Sr2VN3 [C2/c, No. 15] by r2SCAN => strongest infrared line 714 cm-1, strongest infrared line's intensity 2050 km/mol, total infrared intensity 8545 km/mol, highest polar longitudinal frequency 964 cm-1
CaMoSbO6 [C2/c] by r²SCAN+U and HSE06 => strongest infrared line 417 cm-1, strongest infrared line's intensity 1291 km/mol, total infrared intensity 8191 km/mol, highest polar longitudinal frequency 761 cm-1
Lu(SeO3)Cl [Pnma] by r2SCAN => strongest infrared line 655 cm-1, strongest infrared line's intensity 979 km/mol, total infrared intensity 3408 km/mol, highest polar longitudinal frequency 908 cm-1
MnN2S2 [P-1, No. 2] by r²SCAN+rVV10 and PBEsol+U => strongest infrared line 282 cm-1, strongest infrared line's intensity 868 km/mol, total infrared intensity 1547 km/mol, highest polar longitudinal frequency 2401 cm-1
YCuSc4S8 [R3m] by r2SCAN => strongest infrared line 229 cm-1, strongest infrared line's intensity 1463 km/mol, total infrared intensity 8511 km/mol, highest polar longitudinal frequency 398 cm-1
LaNiB3O7 [Cmme, No. 67] by r²SCAN+U and HSE06 => strongest infrared line 1169 cm-1, strongest infrared line's intensity 3281 km/mol, total infrared intensity 11013 km/mol, highest polar longitudinal frequency 1349 cm-1
CdAlSbSe [R3m, No. 160] by r²SCAN+rVV10 and r²SCAN => strongest infrared line 324 cm-1, strongest infrared line's intensity 377 km/mol, total infrared intensity 909 km/mol, highest polar longitudinal frequency 366 cm-1
tetragonal TiSnO3 by r2SCAN => strongest infrared line 284 cm-1, strongest infrared line's intensity 2538 km/mol, total infrared intensity 6728 km/mol, highest polar longitudinal frequency 917 cm-1
MgZnS2 [P3m1, No. 156] by r2SCAN => strongest infrared line 366 cm-1, strongest infrared line's intensity 459 km/mol, total infrared intensity 1334 km/mol, highest polar longitudinal frequency 416 cm-1
MgGe(BO3)2 [R-3, No. 148] by r2SCAN => strongest infrared line 1251 cm-1, strongest infrared line's intensity 4933 km/mol, total infrared intensity 8407 km/mol, highest polar longitudinal frequency 1431 cm-1
alpha-FeO(OH) by r²SCAN+U and HSE06 => strongest infrared line 3349 cm-1, strongest infrared line's intensity 1515 km/mol, total infrared intensity 4278 km/mol, highest polar longitudinal frequency 3421 cm-1
ZnCoF5 [C2/c, No. 15] by r²SCAN+U and HSE06 => strongest infrared line 572 cm-1, strongest infrared line's intensity 694 km/mol, total infrared intensity 2280 km/mol, highest polar longitudinal frequency 707 cm-1
Y2MgF8 [C2/m] by r2SCAN => strongest infrared line 404 cm-1, strongest infrared line's intensity 652 km/mol, total infrared intensity 3330 km/mol, highest polar longitudinal frequency 693 cm-1
Al(OH)3 [P212121] by r2SCAN => strongest infrared line 3225 cm-1, strongest infrared line's intensity 1101 km/mol, total infrared intensity 6496 km/mol, highest polar longitudinal frequency 3614 cm-1
BaZn2O3 [Immm] by r2SCAN => strongest infrared line 162 cm-1, strongest infrared line's intensity 1310 km/mol, total infrared intensity 3784 km/mol, highest polar longitudinal frequency 607 cm-1
CaTe2O5 [P2_1/c, No. 14] by r2SCAN => strongest infrared line 649 cm-1, strongest infrared line's intensity 562 km/mol, total infrared intensity 5532 km/mol, highest polar longitudinal frequency 796 cm-1
C4H4Li2O6 [Cc, No. 9] by r²SCAN+rVV10 and r²SCAN => strongest infrared line 3101 cm-1, strongest infrared line's intensity 2626 km/mol, total infrared intensity 11294 km/mol, highest polar longitudinal frequency 3181 cm-1
SrCa8As6 [R-3, No. 148] by r²SCAN+rVV10 and r²SCAN => strongest infrared line 218 cm-1, strongest infrared line's intensity 1960 km/mol, total infrared intensity 4539 km/mol, highest polar longitudinal frequency 264 cm-1
CaCuSF [P4/nmm, No. 129] by r2SCAN => strongest infrared line 268 cm-1, strongest infrared line's intensity 443 km/mol, total infrared intensity 1381 km/mol, highest polar longitudinal frequency 453 cm-1
YBi2ScO6 [R3, No. 146] by r2SCAN => strongest infrared line 228 cm-1, strongest infrared line's intensity 2055 km/mol, total infrared intensity 10910 km/mol, highest polar longitudinal frequency 636 cm-1
Rb2In2B2P4O16(OH)2 [P-1, No. 2] by r2SCAN => strongest infrared line 966 cm-1, strongest infrared line's intensity 3194 km/mol, total infrared intensity 22058 km/mol, highest polar longitudinal frequency 3675 cm-1
FeCrTeO6 [P4_2nm, No. 102] by r²SCAN+U and HSE06 => strongest infrared line 478 cm-1, strongest infrared line's intensity 2505 km/mol, total infrared intensity 8139 km/mol, highest polar longitudinal frequency 792 cm-1
C4H6CdClN2O4P [P-1] by r²SCAN+rVV10 and r²SCAN => strongest infrared line 2456 cm-1, strongest infrared line's intensity 4166 km/mol, total infrared intensity 11935 km/mol, highest polar longitudinal frequency 3497 cm-1
GeTe2 [I-42d, No. 122] by r²SCAN+rVV10 and r²SCAN => strongest infrared line 216 cm-1, strongest infrared line's intensity 177 km/mol, total infrared intensity 357 km/mol, highest polar longitudinal frequency 242 cm-1
cubic BaSnO3 by r2SCAN => strongest infrared line 247 cm-1, strongest infrared line's intensity 2074 km/mol, total infrared intensity 4039 km/mol, highest polar longitudinal frequency 710 cm-1
Mg2GeO4 [Fd-3m, No. 227] by r2SCAN => strongest infrared line 404 cm-1, strongest infrared line's intensity 2412 km/mol, total infrared intensity 4270 km/mol, highest polar longitudinal frequency 807 cm-1
La4N2S3 [C2/m, No. 12] by r²SCAN+rVV10 and r²SCAN => strongest infrared line 485 cm-1, strongest infrared line's intensity 2933 km/mol, total infrared intensity 9645 km/mol, highest polar longitudinal frequency 607 cm-1
Ag2FeF5 [Immm, No. 71] by r²SCAN+U and HSE06 => strongest infrared line 449 cm-1, strongest infrared line's intensity 555 km/mol, total infrared intensity 2174 km/mol, highest polar longitudinal frequency 579 cm-1
K2CrOF5 [Cmcm] by r²SCAN+U and HSE06 => strongest infrared line 582 cm-1, strongest infrared line's intensity 471 km/mol, total infrared intensity 1958 km/mol, highest polar longitudinal frequency 1019 cm-1
CaLaMnNbO6 [Pc, No. 7] by r²SCAN+U and HSE06 => strongest infrared line 331 cm-1, strongest infrared line's intensity 1085 km/mol, total infrared intensity 11489 km/mol, highest polar longitudinal frequency 727 cm-1
rhombohedral Li3Fe2(PO4)3 by r²SCAN+U and HSE06 => strongest infrared line 991 cm-1, strongest infrared line's intensity 2506 km/mol, total infrared intensity 17756 km/mol, highest polar longitudinal frequency 1277 cm-1
SrPbSiO4 [P2_12_12_1, No. 19] by r2SCAN => strongest infrared line 868 cm-1, strongest infrared line's intensity 1213 km/mol, total infrared intensity 5219 km/mol, highest polar longitudinal frequency 971 cm-1